{"compound": "ZrRh", "space_group": "Pnma, orthorhombic", "method": "rMS-RPBEl", "electronic density of states near the Fermi level (within about 0.2 eV) [states/eV per atom]": 0.522}
{"compound": "cubic titanium trialuminide", "system": "+1% strain applied along the [110] axis", "method": "PBEsol", "electronic density of states near the Fermi level (within about 0.2 eV) [states/eV per atom]": 0.596, "mean Fermi speed [10⁵ m/s]": 5.167, "elastic strain energy [meV per atom]": 0.788, "axial stress under uniaxial loading (tensile positive) [GPa]": 1.829}
{"compound": "V2Al3", "space_group": "P4_132, cubic", "system": "(001)-oriented surface, 8.3 Å thick film", "method": "r2SCAN", "electronic density of states near the Fermi level (within about 0.2 eV) [states/eV per atom]": 0.815}
{"compound": "HfCo4As2", "space_group": "P42/mnm", "system": "(100) surface, 10.4 Å film", "method": "PBEsol", "electronic density of states near the Fermi level (within about 0.2 eV) [states/eV per atom]": 1.119, "spin polarisation near the Fermi level [%]": -32.53, "maximum local spin moment [μB]": 1.714}
{"compound": "1T-Nb2CS2", "system": "[1-100], [0001] shear strain component = +1.5%", "method": "r2SCAN+D3(BJ)", "electronic density of states near the Fermi level (within about 0.2 eV) [states/eV per atom]": 0.288, "elastic strain energy [meV per atom]": 0.256, "shearing stress [GPa]": 0.336}
{"compound": "Zn2AuAl", "space_group": "P4/mmm, tetragonal", "system": "at the lattice parameters of Ag2AuAl", "method": "PBEsol", "electronic density of states near the Fermi level (within about 0.2 eV) [states/eV per atom]": 0.332, "elastic modulus C11 [GPa]": 70.20, "elastic modulus C12 [GPa]": 73.64, "elastic modulus C13 [GPa]": 66.23, "elastic modulus C33 [GPa]": 106.2, "elastic modulus C44 [GPa]": -3.70}
{"compound": "TaPt", "space_group": "P4/mmm, tetragonal", "system": "(101)-oriented surface, 4.6 Å thick film", "method": "MGGAC", "remark": "doubtful", "electronic density of states near the Fermi level (within about 0.2 eV) [states/eV per atom]": 0.929}
{"compound": "NbMo3", "space_group": "Immm, orthorhombic", "method": "PBEsol", "electronic density of states near the Fermi level (within about 0.2 eV) [states/eV per atom]": 0.512, "mean Fermi speed [10⁵ m/s]": 7.559}
{"compound": "Sc4Pt3Ga", "space_group": "R-3m", "method": "WC", "electronic density of states near the Fermi level (within about 0.2 eV) [states/eV per atom]": 0.622}
{"compound": "ScPt2Si2", "space_group": "I4/mmm, tetragonal", "system": "at the lattice parameters of TbPt2Si2", "method": "PBEsol", "electronic density of states near the Fermi level (within about 0.2 eV) [states/eV per atom]": 0.670}
{"compound": "Ca4Pt3", "space_group": "R-3m, rhombohedral", "method": "PBEsol", "electronic density of states near the Fermi level (within about 0.2 eV) [states/eV per atom]": 0.336}
{"compound": "Cu2CoAl2", "space_group": "I4/mmm, tetragonal", "method": "r2SCAN", "electronic density of states near the Fermi level (within about 0.2 eV) [states/eV per atom]": 0.485, "spin polarisation near the Fermi level [%]": -46.37, "maximum local spin moment [μB]": 1.669}
{"compound": "Ag2BrCl3", "space_group": "Pm", "system": "sheet, 3 layers", "method": "HSE06+D3(BJ)", "electronic density of states near the Fermi level (within about 0.2 eV) [states/eV per atom]": 0.684}
{"compound": "Zr2SnP", "space_group": "P63/mmc", "method": "HSE06", "electronic density of states near the Fermi level (within about 0.2 eV) [states/eV per atom]": 0.578}
{"compound": "CuBiOTe", "space_group": "P4/nmm", "system": "-0.75% uniaxial strain along [100]", "method": "vdW-DF-cx", "electronic density of states near the Fermi level (within about 0.2 eV) [states/eV per atom]": 0.110}
{"compound": "Ta4IrCd3", "space_group": "Pmmm, orthorhombic", "method": "LDA", "electronic density of states near the Fermi level (within about 0.2 eV) [states/eV per atom]": 0.597}
{"compound": "CaIrPtSi2", "space_group": "I-4m2, tetragonal", "method": "LDA", "electronic density of states near the Fermi level (within about 0.2 eV) [states/eV per atom]": 0.357}
{"compound": "VCoGe", "space_group": "Pnma, orthorhombic", "system": "(010)-oriented surface, 5.5 Å thick film", "method": "r2SCAN", "remark": "doubtful", "electronic density of states near the Fermi level (within about 0.2 eV) [states/eV per atom]": 0.623, "spin polarisation near the Fermi level [%]": -5.05, "maximum local spin moment [μB]": 1.721}
{"compound": "SrVFeP2", "space_group": "I-4m2, tetragonal", "method": "LDA", "electronic density of states near the Fermi level (within about 0.2 eV) [states/eV per atom]": 0.905, "spin polarisation near the Fermi level [%]": -12.04, "maximum local spin moment [μB]": 1.389}
{"compound": "RuNi2Cu2Al5", "system": "(110) thin film, ~8 Å thick, indexed on the ordered crystal's axes", "method": "BEEF-vdW", "electronic density of states near the Fermi level (within about 0.2 eV) [states/eV per atom]": 0.411}
{"compound": "ordered InAs0.5P0.5", "space_group": "P4/mmm, tetragonal", "system": "[001], [110] shear strain component = +0.75%", "method": "r2SCAN", "electronic density of states near the Fermi level (within about 0.2 eV) [states/eV per atom]": 0.554}
{"compound": "YScSe2", "space_group": "R3m", "method": "PBEsol", "electronic density of states near the Fermi level (within about 0.2 eV) [states/eV per atom]": 0.332, "mean Fermi speed [10⁵ m/s]": 3.008, "Hill-averaged shear modulus GH [GPa]": 50.10, "Young's modulus E in the Hill approximation [GPa]": 126.2, "elastic modulus C11 [GPa]": 138.9, "elastic modulus C12 [GPa]": 48.85}
{"compound": "Ti3CrRu4", "space_group": "P4/mmm, tetragonal", "method": "r2SCAN", "electronic density of states near the Fermi level (within about 0.2 eV) [states/eV per atom]": 0.499, "spin polarisation near the Fermi level [%]": 61.86, "maximum local spin moment [μB]": 2.581}
{"compound": "Pt2S2SeTe", "space_group": "Cm, monoclinic", "method": "rev-vdW-DF2", "electronic density of states near the Fermi level (within about 0.2 eV) [states/eV per atom]": 0.257}